Calculated properties

When rubidium zirconate in Cmcm is calculated with r2SCAN shifted to the HSE06 gap, the direct absorption onset at α = 1 μm⁻¹ is 5.58 eV, the calculated onset energy in excess of the band gap Eg is 0.49 eV, the direct absorption onset at α = 10 μm⁻¹ is 6.08 eV, the direct contribution to the absorption coefficient at 589 nm is 0.00 per μm and the ideal solar conversion efficiency of a 0.5 micron thick PV cell without phonon-assisted absorption is 0.0 %.
When K2NaAsCl6 in R-3 is calculated with r2SCAN+rVV10 shifted to the HSE06 gap, the direct absorption onset at α = 1 μm⁻¹ is 4.23 eV, the calculated onset energy in excess of the band gap Eg is 0.05 eV, the direct absorption onset at α = 10 μm⁻¹ is 4.39 eV, the direct contribution to the absorption coefficient at 589 nm is 0.00 per μm and the ideal solar conversion efficiency of a 0.5 micron thick PV cell without phonon-assisted absorption is 0.0 %.
We ran r2SCAN shifted to the HSE06 gap on BaTi(PO4)2 in P-3m1 and found that its direct absorption onset at α = 1 μm⁻¹ is 4.22 eV, its calculated onset energy in excess of the band gap Eg is 0.16 eV, its direct absorption onset at α = 10 μm⁻¹ is 4.60 eV, its direct contribution to the absorption coefficient at 589 nm is 0.00 per μm and its ideal solar conversion efficiency of a 0.5 micron thick PV cell without phonon-assisted absorption is 0.0 %.
When Pb10O4(BO3)3I3 in Cc is calculated with r2SCAN shifted to the HSE06 gap, the direct absorption onset at α = 1 μm⁻¹ is 3.63 eV, the calculated onset energy in excess of the band gap Eg is 0.33 eV, the direct absorption onset at α = 10 μm⁻¹ is 4.02 eV, the direct contribution to the absorption coefficient at 589 nm is 0.00 per μm and the ideal solar conversion efficiency of a 0.5 micron thick PV cell without phonon-assisted absorption is 0.9 %.
When Cd3(BO3)(PO4) in Pna2_1 is calculated with r2SCAN shifted to the HSE06 gap, the direct absorption onset at α = 1 μm⁻¹ is 4.91 eV, the calculated onset energy in excess of the band gap Eg is 1.00 eV, the direct absorption onset at α = 10 μm⁻¹ is 5.99 eV, the direct contribution to the absorption coefficient at 589 nm is 0.00 per μm and the ideal solar conversion efficiency of a 0.5 micron thick PV cell without phonon-assisted absorption is 0.0 %.
When C24H20BrNO3 in P1 is calculated with r2SCAN+rVV10 shifted to the HSE06 gap, the direct absorption onset at α = 1 μm⁻¹ is 5.15 eV, the calculated onset energy in excess of the band gap Eg is 0.04 eV, the direct absorption onset at α = 10 μm⁻¹ is 5.23 eV, the direct contribution to the absorption coefficient at 589 nm is 0.00 per μm and the ideal solar conversion efficiency of a 0.5 micron thick PV cell without phonon-assisted absorption is 0.0 %.
We ran r2SCAN shifted to the HSE06 gap on Li2AgRhCl6 in R3 and found that its direct absorption onset at α = 1 μm⁻¹ is 3.01 eV, its calculated onset energy in excess of the band gap Eg is 0.05 eV, its direct absorption onset at α = 10 μm⁻¹ is 3.28 eV, its direct contribution to the absorption coefficient at 589 nm is 0.00 per μm and its ideal solar conversion efficiency of a 0.5 micron thick PV cell without phonon-assisted absorption is 4.4 %.
When K5Ti3F14 in P4/mnc is calculated with r2SCAN+U shifted to the HSE06 gap, the direct absorption onset at α = 1 μm⁻¹ is 3.15 eV, the calculated onset energy in excess of the band gap Eg is 0.00 eV, the direct absorption onset at α = 10 μm⁻¹ is 3.16 eV, the direct contribution to the absorption coefficient at 589 nm is 0.00 per μm and the ideal solar conversion efficiency of a 0.5 micron thick PV cell without phonon-assisted absorption is 1.2 %.